Simulation summary

formula, symmetry, functional, conventional cell volume [Å³], number of atoms in the cell, volume per atom [Å³]
Ti2Bi5O12, C2/m, MACE-MPA-0 (machine-learned potential), 554.7, 38, 14.60